Calculated properties

LaTeCl [P63mc] was studied in rev-vdW-DF2, where its unit cell volume (Z = 2) equals 199.3 Å³.
Within PBE, GaAlIn3N2As3 [Cm] is found to have a cell volume V (20 atoms) of 415.6 Å³ and a volume per atom of 20.78 Å³.
Within r2SCAN, Sn2Ca [Cmcm] is found to have a unit cell volume of 332.0 Å³ and a number of formula units Z of 4.
TaTiTe4 [P2/m] was studied in r2SCAN+rVV10, where its volume of the unit cell (Z = 1) equals 164.5 Å³ and its volume per atom equals 27.41 Å³.
Zn2SiO4 (zinc orthosilicate) [I-42m] was studied in rigid-ion Morse (force field), where its conventional cell volume (Z = 2) equals 172.6 Å³.
Al4PtCo2Ru [P4/mmm] was studied in PBEsol, where its volume of the conventional unit cell (Z = 1) equals 100.5 Å³ and its volume per atom equals 12.57 Å³.
Al8Ga2P4Sb5As [C2] was studied in HSE06, where its unit cell volume equals 991.1 Å³ and its number of formula units Z equals 2.
LaPd4Ga [Cmmm] was studied in PET-OMat-S (machine-learned potential), where its unit cell volume (12 atoms) equals 223.0 Å³.
Within MACE-MPA-0+D3(BJ) (machine-learned potential), β-cristobalite silicon(IV) oxide [I-42d] is found to have a unit-cell volume (12 atoms) of 178.1 Å³.
Ga4GeAs2Se [I-42m] was studied in HSE06, where its cell volume equals 375.6 Å³ and its number of atoms in the cell equals 16.
Hf2ZrS3Se3 [Cm] was studied in PET-OMAD-S+D3(BJ) (machine-learned potential), where its cell volume V (18 atoms) equals 386.5 Å³.
AlIn2P2Sb [P3m1] was studied in PET-MAD-S 1.6 (machine-learned potential), where its unit cell volume (Z = 1) equals 159.5 Å³ and its volume per atom equals 26.59 Å³.
Within PBE, ordered ZnS0.8Se0.2 [R3m] is found to have a conventional cell volume (hexagonal axes, 30 atoms) of 639.7 Å³.
Within r2SCAN+rVV10, CsCuHfTe3 [Cmcm] is found to have a cell volume V (24 atoms) of 758.2 Å³.
Within r2SCAN, Ni3Co3Nb2 [Pmmm] is found to have a unit cell volume (Z = 1) of 95.04 Å³.
BaCO3 [Fm-3m] was studied in HSE06, where its cell volume V equals 4002 Å³ and its number of formula units Z equals 32.
TlOsPr4 [F-43m] was studied in r2SCAN, where its unit cell volume (Z = 16) equals 2850 Å³.
B2InP2As [Pmm2] was studied in PBEsol, where its cell volume V equals 192.8 Å³, its number of atoms in the cell equals 12 and its volume per atom equals 16.07 Å³.
Within r2SCAN+D3, Rb2CuCl4 (rubidium tetrachlorocuprate(II)) [Cmce] is found to have a unit-cell volume of 775.6 Å³, a number of atoms in the cell of 28 and a volume per atom of 27.70 Å³.
Ir2MgY3 [P4/mmm] was studied in r2SCAN, where its conventional cell volume (Z = 1) equals 135.2 Å³ and its volume per atom equals 22.54 Å³.
Within SCAN, AlCoRuHf [F-43m] is found to have a unit cell volume (Z = 4) of 223.8 Å³.
HgAsO3 [P-31m] was studied in HSE06+D3, where its cell volume (10 atoms) equals 153.4 Å³ and its volume per atom equals 15.34 Å³.
Within r2SCAN, LiTi2 [I4/mmm] is found to have a unit cell volume (6 atoms) of 110.8 Å³ and a volume per atom of 18.47 Å³.
SnHfCaSrO6 [F-43m] was studied in MACE-MPA-0+D3(BJ) (machine-learned potential), where its conventional cell volume equals 541.9 Å³, its number of atoms in the cell equals 40 and its volume per atom equals 13.55 Å³.
AgAt (silver astatide) [Fm-3m] was studied in r2SCAN+rVV10, where its unit cell volume equals 240.8 Å³ and its number of atoms in the cell equals 8.
Cu2Hg2SnSe5 [C2221] was studied in r2SCAN+rVV10, where its unit-cell volume (80 atoms) equals 2016 Å³.
Within MACE-MPA-0 (machine-learned potential), AlGaO3 [Pm-3m] is found to have a conventional cell volume (5 atoms) of 51.13 Å³ and a volume per atom of 10.23 Å³.
Within r2SCAN+rVV10, SbICl8 [P41] is found to have a volume of the conventional unit cell (Z = 4) of 1143 Å³ and a volume per atom of 28.57 Å³.
Within r2SCAN, AlAuNb [Cmcm] is found to have a unit cell volume of 200.5 Å³ and a number of atoms in the cell of 12.
CdTe (cadmium(II) telluride) [P42/mnm] was studied in SOGGA11, where its unit cell volume equals 324.1 Å³, its number of formula units Z equals 4 and its volume per atom equals 40.51 Å³.
ZnAg2Sr [R-3m] was studied in rev-vdW-DF2, where its unit cell volume (hexagonal axes, Z = 3) equals 287.2 Å³.
AlPd2 [Cmc21] was studied in PBEsol, where its volume of the conventional unit cell (12 atoms) equals 176.4 Å³.